Computed values

Crystal	Symmetry	System	Method	Result
Rh2P	Fm-3m	wavelength: 248, thickness: 10	r²SCAN	yellowness b* -6; chroma C* 7; share of sunlight that a flat surface absorbs 40 %; transmittance of daylight through a film 10 nm thick 28 %; width of the hyperbolic range of photon energy 0.00 eV; contrast of the reflectance between polarisations at 248 nm 0 points
hexagonal In2Au3Pr	P63/mmc	wavelength: 633, thickness: 10	PBEsol	yellowness b* -1; chroma C* 1; share of sunlight that a flat surface absorbs 31 %; transmittance of daylight through a film 10 nm thick 17 %; width of the hyperbolic range of photon energy 0.00 eV; contrast of the reflectance between polarisations at 633 nm 2 points